Simulation summary

According to r2SCAN with HSE06 band edges, interstitial K in KSi2P3 (space group C2/c) has a transition level above valence band (+1/0) of 1.64 eV and a transition level below conduction band (+1/0) of 0.04 eV.

According to HSE06 hybrid DFT, ordered Mg₀.₂₅Cd₀.₇₅Cl₂ (space group R3̄m, #166) has a calculated band gap of 5.11 eV.